DFT results

r2SCAN+U run on Cl₇In₃Np (space group Cm) finished: saturation magnetisation μ_0M_s = 0.10 T
r²SCAN run on AgCCrSc₂ (space group P4/mmm) finished: saturation magnetisation μ_0M_s = 0.35 T, spin polarization ratio at the Fermi level = 10 %
r²SCAN run on Ni₅Pd₄ (space group I4/mmm) finished: saturation magnetisation μ_0M_s = 0.56 T, spin polarization ratio at the Fermi level = -78 %
r2SCAN+U run on NiO₆PaZn₂ (space group C2/c) finished: saturation magnetisation μ_0M_s = 0.095 T, spin polarization ratio at the Fermi level = 99 %